Computed values

When monoclinic Ge1 In4 Se8 Tl2 [P2_1, no. 4] is calculated with DFT-r2SCAN, the total magnetic moment per formula unit is 0.00 μB. We ran DFT-r2SCAN on orthorhombic Co1 Mo12 Si3 [Pmmm, no. 47] and found that its magnetic moment per formula unit is 0.00 μB. We ran DFT-r2SCAN on cubic Au1 Cu4 U1 [F-43m, no. 216] (remark: other calculations of this phase find no net moment) and found that its total spin moment per formula unit is 2.30 μB. We ran DFT-r2SCAN on tetragonal B15 H2 La3 [I4/mmm, no. 139] and found that its total magnetic moment is 0.00 μB per formula unit. We ran DFT-r2SCAN on monoclinic F6 Sn1 Th1 [P2, no. 3] and found that its net magnetic moment is 0.00 μB/formula unit. We ran r2SCANh on triclinic Mg4 N4 Zr1 [P-1, no. 2] and found that its total spin moment is 0.00 μB/formula unit. When tetragonal Ga1 Ni2 Pd1 [P4/mmm, no. 123] is calculated with mBEEF, the magnetic moment is 0.99 μB/formula unit. We ran DFT-r2SCAN on cubic Hg1 In1 Pt1 [F-43m, no. 216] and found that its magnetic moment is 0.00 μB/formula unit. When cubic Cd1 Cr4 Fe1 S8 [F-43m, no. 216] is calculated with DFT-r2SCAN, the total magnetic moment is 8.00 μB/formula unit. We ran r2SCAN+rVV10 on cubic Co1 Ru2 Sb1 [Fm-3m, no. 225] (remark: another spin order may be lower) and found that its total spin moment is 2.36 μB/formula unit. We ran BEEF-vdW on tetragonal Li1 Pd1 Zr1 [P4/nmm, no. 129] and found that its magnetic moment is 0.00 μB per formula unit. We ran r2SCAN+U on rhombohedral Fe2 Mo1 O6 Sc1 [R3, no. 146] and found that its total spin moment per formula unit is 0.00 μB.